First-principles data

Task: estimate the r2SCAN+rVV10 result for the Sc4SbTe4(001) surface in C2/m, monoclinic (Te termination above Sc, Te and Sc).
Answer: WF 4.35 eV

Task: estimate the r²SCAN result for the CaPt6O8(211) surface in Pm-3, cubic.
Answer: WF 5.28 eV

Q: What does r²SCAN give for the LiMg3Rh2(100) surface in Fd-3m, cubic?
A: The WF is 3.68 eV.

Task: estimate the r²SCAN result for the delta′-Ti2N(101) surface.
Answer: WF 2.85 eV

Q: What does r²SCAN give for the (601) surface of Sc8RuAg2 in C2/m?
A: The WF is 3.34 eV.

Q: What does r²SCAN give for the (100) surface of NbSiP in P4/nmm (ending in NbSiP over NbSiP)?
A: The WF is 4.58 eV.

Task: estimate the r²SCAN result for the L21 YAg2In(111) surface (Ag termination above In).
Answer: WF 3.90 eV

Q: What does r²SCAN give for the Sr4Mg3Ag(001) surface in P4/mmm, tetragonal (Sr termination above Mg, Sr and Ag)?
A: The WF is 2.71 eV.